Calculated properties

orthorhombic Hf3Co2Ir in Cmmm | r²SCAN | volume of the unit cell (Z = 2) 198.2 Å³ | volume per atom 16.52 Å³
monoclinic Si3GeO8 in C2/m | MACE-MPA-0 (machine-learned potential) | unit cell volume 203.7 Å³ | number of formula units Z 2
monoclinic LaNbS4 in P2/c | PBEsol | conventional cell volume (12 atoms) 272.6 Å³ | volume per atom 22.72 Å³
triclinic Gd2Co2B3C in P1 | HSE06 | unit cell volume 109.1 Å³ | number of atoms in the cell 8
Ni2AuAl in P4/mmm | OFR2 | volume of the conventional unit cell (Z = 1) 50.45 Å³
tetragonal Ca2MgGe2O7 in P-421m | r²SCAN | unit-cell volume 327.8 Å³ | number of atoms in the cell 24
monoclinic Sc3Bi2Te in C2/m | r²SCAN+rVV10 | unit-cell volume 630.0 Å³ | number of atoms in the cell 24
Li8PtS6 in R-3 | r²SCAN | conventional cell volume (hexagonal axes, Z = 3) 702.9 Å³
monoclinic Hf2Zr2PtCu in Pm | MACE-MPA-0 (machine-learned potential) | unit cell volume (6 atoms) 116.8 Å³
monoclinic Hg3ZnSeTe3 in Pm | PBEsol | volume of the conventional unit cell 250.6 Å³ | number of atoms in the cell 8
monoclinic HgZnTe2 in Pm | PET-OMat-S (machine-learned potential) | volume of the conventional unit cell (12 atoms) 396.5 Å³
NiPtO3 in P21/c | r²SCAN+U | volume of the conventional unit cell 820.0 Å³ | number of atoms in the cell 80
tetragonal La2YAs2 in P4/mbm | r²SCAN+rVV10 | volume of the conventional unit cell (10 atoms) 271.2 Å³
In3Ga2As5 in R3m | r²SCAN | cell volume V (hexagonal axes) 786.2 Å³ | number of formula units Z 3
rhombohedral ZnNiF6 in R-3 | r²SCAN | unit cell volume (hexagonal axes) 265.4 Å³ | number of atoms in the cell 24
hexagonal LaYAl6 in P-6m2 | PBEsol | unit cell volume (Z = 1) 163.5 Å³
cubic CsF2 in Pa-3 | r²SCAN | volume of the conventional unit cell (Z = 4) 325.8 Å³
TiCo2NiSi2 in Pmn21 | PBEsol | unit cell volume 141.0 Å³ | number of atoms in the cell 12
rhombohedral platinum in R-3m | PBEsol | unit-cell volume (hexagonal axes, 9 atoms) 135.7 Å³
rhombohedral Pd2PtTe3Se3 in R3 | MACE-MPA-0 (machine-learned potential) | unit-cell volume (hexagonal axes, 27 atoms) 630.0 Å³ | volume per atom 23.33 Å³
MgGeO2 in P4/nmm | rev-vdW-DF2 | unit-cell volume 107.7 Å³ | number of formula units Z 2
tetragonal chromium tantalate in I41md | r²SCAN+U | unit cell volume 261.6 Å³ | number of atoms in the cell 24
orthorhombic Li2CrO3 in Fddd | HSE06 | conventional cell volume 794.9 Å³ | number of formula units Z 16
monoclinic magnesium metavanadate in C2/m | LDA | volume of the unit cell 188.7 Å³ | number of atoms in the cell 18
Nd4Ni2PbSb3 in R3m | r²SCAN | cell volume V (hexagonal axes, Z = 3) 817.8 Å³
trigonal BaCd2P2 in P-3m1 | PET-OMAD-S (machine-learned potential) | unit-cell volume (5 atoms) 123.8 Å³ | volume per atom 24.75 Å³
K4Ag2Au2SeS3 in Imm2 | MACE-MPA-0 (machine-learned potential) | conventional cell volume 645.4 Å³ | number of formula units Z 2 | volume per atom 26.89 Å³
SnPbGe2 in Pmm2 | MACE-MPA-0 (machine-learned potential) | cell volume 101.1 Å³ | number of formula units Z 1
triclinic Al3In5O12 in P1 | PBE | volume of the conventional unit cell 217.9 Å³ | number of formula units Z 1
RaHg2Po3 in Cmcm | r²SCAN+D4 | cell volume 868.8 Å³ | number of atoms in the cell 24
monoclinic TlLuF6 in P21/m | r²SCAN | unit-cell volume (16 atoms) 193.3 Å³ | volume per atom 12.08 Å³
cubic ZrIn6 in Fm-3m | AM05 | cell volume V (Z = 4) 691.0 Å³